Calculated properties

1. Sr2Pb3 (P4/mbm): DFT (r2SCAN) unit cell volume 349.2 Å³, number of atoms in the cell 10
2. Pd₂HoSi₂ (I4/mmm): DFT (r2SCAN) volume of the unit cell 168.1 Å³, number of formula units Z 2